Calculated properties

When ZnTlRbBr₄ (space group P2₁/m, monoclinic) is calculated with r²SCAN with spin–orbit coupling, the spin-splitting energy ΔE (VB) is 0.00 meV, the linear-in-k valence-band spin-splitting parameter is 0.00 eV Å, the energy separation of the spin-split conduction bands is 0.00 meV and the linear spin-splitting coefficient of the conduction band is 0.00 eV Å.
We ran r²SCAN with spin–orbit coupling on Rb₃Cl₂F (space group Immm, orthorhombic) and found that its spin-splitting energy ΔE (VB) is 0.00 meV, its linear-in-k valence-band spin-splitting parameter is 0.00 eV Å, its energy separation of the spin-split conduction bands is 0.00 meV and its linear spin-splitting coefficient of the conduction band is 0.00 eV Å.
We ran r²SCAN with spin–orbit coupling on K2AsH (space group Cmcm) and found that its spin-splitting energy ΔE (VB) is 0.00 meV, its linear-in-k valence-band spin-splitting parameter is 0.00 eV Å, its energy separation of the spin-split conduction bands is 0.00 meV and its linear spin-splitting coefficient of the conduction band is 0.00 eV Å.
We ran r²SCAN with spin–orbit coupling on stillwellite-type LaSiBO₅ (space group P3₁21, trigonal) and found that its spin-splitting energy ΔE (VB) is 0.00 meV and its energy separation of the spin-split conduction bands is 14 meV.
When Y3ScS6 (space group R-3) is calculated with r²SCAN with spin–orbit coupling, the spin-splitting energy ΔE (VB) is 0.00 meV, the linear-in-k valence-band spin-splitting parameter is 0.00 eV Å, the energy separation of the spin-split conduction bands is 0.00 meV and the linear spin-splitting coefficient of the conduction band is 0.00 eV Å.
When CuLaBaTeSe₂ (space group Pnma, orthorhombic) is calculated with r²SCAN with spin–orbit coupling, the spin-splitting energy ΔE (VB) is 0.00 meV, the linear-in-k valence-band spin-splitting parameter is 0.00 eV Å, the energy separation of the spin-split conduction bands is 0.00 meV and the linear spin-splitting coefficient of the conduction band is 0.00 eV Å.
We ran r²SCAN with spin–orbit coupling on ThK₂S₃ (space group C2/m, monoclinic) and found that its spin-splitting energy ΔE (VB) is 0.00 meV, its linear-in-k valence-band spin-splitting parameter is 0.00 eV Å, its energy separation of the spin-split conduction bands is 0.00 meV and its linear spin-splitting coefficient of the conduction band is 0.00 eV Å.
We ran r²SCAN with spin–orbit coupling on GaAtBr (space group P1, triclinic) and found that its spin-splitting energy ΔE (VB) is 200 meV and its energy separation of the spin-split conduction bands is 210 meV.
We ran r²SCAN with spin–orbit coupling on CaB₂O₆H₄ (space group C2/c, monoclinic) and found that its spin-splitting energy ΔE (VB) is 0.00 meV, its linear-in-k valence-band spin-splitting parameter is 0.00 eV Å, its energy separation of the spin-split conduction bands is 0.00 meV and its linear spin-splitting coefficient of the conduction band is 0.00 eV Å.
We ran r²SCAN with spin–orbit coupling on CsKGa2Cl8 (space group R-3) and found that its spin-splitting energy ΔE (VB) is 0.00 meV, its linear-in-k valence-band spin-splitting parameter is 0.00 eV Å, its energy separation of the spin-split conduction bands is 0.00 meV and its linear spin-splitting coefficient of the conduction band is 0.00 eV Å.
When PaBe₂Rb₃O₆ (space group P3̄m1, trigonal) is calculated with r²SCAN with spin–orbit coupling, the spin-splitting energy ΔE (VB) is 0.00 meV, the linear-in-k valence-band spin-splitting parameter is 0.00 eV Å, the energy separation of the spin-split conduction bands is 0.00 meV and the linear spin-splitting coefficient of the conduction band is 0.00 eV Å.
We ran r²SCAN with spin–orbit coupling on C₁₄H₁₀ClN₃S (space group P1̄, triclinic) and found that its spin-splitting energy ΔE (VB) is 0.00 meV, its linear-in-k valence-band spin-splitting parameter is 0.00 eV Å, its energy separation of the spin-split conduction bands is 0.00 meV and its linear spin-splitting coefficient of the conduction band is 0.00 eV Å.